First-principles data

When VSr2S4 [Pnma] is calculated with DFT (r2SCAN), the electric field gradient Vzz at V is 4.35 ×10²¹ V/m², the EFG asymmetry parameter η at the V site is 0.46, the abs(CQ) for V is 5.47 MHz and the highest-frequency V NQR line is 1.15 MHz.
When Fe6Mn2Cr [C2/m] is calculated with DFT (r2SCAN), the electric field gradient Vzz at Cr is 0.59 ×10²¹ V/m², the EFG asymmetry parameter η at the Cr site is 0.18, the abs(CQ) for Cr is 2.15 MHz, the highest-frequency Cr NQR line is 1.08 MHz, the electric field gradient Vzz at Mn is 1.77 ×10²¹ V/m² and the EFG asymmetry parameter η at the Mn site is 0.55.
When AlZn3Sc4 [R-3m] is calculated with DFT (r2SCAN), the electric field gradient Vzz at Al is -0.17 ×10²¹ V/m², the EFG asymmetry parameter η at the Al site is 0.00, the abs(CQ) for Al is 0.603 MHz and the highest-frequency Al NQR line is 0.181 MHz.
When InW3Te3 [P63/m] is calculated with r²SCAN+rVV10, the electric field gradient Vzz at Te is 17.7 ×10²¹ V/m² and the EFG asymmetry parameter η at the Te site is 0.94.